DFT results

PET-OMat-S (machine-learned potential) gives monoclinic zirconium dioxide (space group P21/c) a unit cell volume of 144.5 Å³ and a number of formula units Z of 4.

HSE06 gives TiCu2Al5 (space group I4/mmm) a unit cell volume of 230.4 Å³ and a number of formula units Z of 2.

LDA gives BaAgP (space group P63/mmc) a unit cell volume of 146.6 Å³ and a number of formula units Z of 2.

r2SCAN gives Cu2In4SbPS4 (space group C222) a unit cell volume (Z = 2) of 577.6 Å³.

HSE06 gives Na7LiS4 (space group Pm) a unit cell volume of 243.0 Å³, a number of formula units Z of 1 and a volume per atom of 20.25 Å³.

r2SCAN gives IrSn2 (space group Fm-3m) a unit cell volume (Z = 4) of 258.1 Å³ and a volume per atom of 21.51 Å³.

r2SCAN gives CaPtSi (space group P213) a unit cell volume of 255.4 Å³ and a number of formula units Z of 4.

r2SCAN gives Ho3RhAu2Cd3H3 (space group P-62m) a unit cell volume of 202.8 Å³ and a number of formula units Z of 1.

rVV10 predicts that InPbS3 (space group P-31m) has a unit cell volume of 291.3 Å³ and a number of atoms in the cell of 10.

r2SCAN predicts that La3Ni4Zn7 (space group C2/m) has a unit cell volume (28 atoms) of 490.0 Å³.

optB86b-vdW gives Bi2OS2 (space group P4/nmm) a unit cell volume (Z = 2) of 219.1 Å³.

PBEsol gives Cu2BiAlSe4 (space group I-42m) a unit cell volume of 384.2 Å³ and a number of formula units Z of 2.

PBEsol predicts that Na3BrI2 (space group I4/mmm) has a unit cell volume (12 atoms) of 368.6 Å³.

r2SCAN predicts that MgIn2HfO6 (space group R3) has a unit cell volume (hexagonal axes, 30 atoms) of 362.5 Å³.

PBEsol gives AgScO2 (space group P63/mmc) a unit cell volume (Z = 2) of 108.6 Å³.

rev-vdW-DF2 gives BaPb2 (space group P6/mmm) a unit cell volume (3 atoms) of 121.1 Å³.